According to r²SCAN, HgCsF₂ (P4/nmm, tetragonal) has a bulk modulus B of 22 GPa.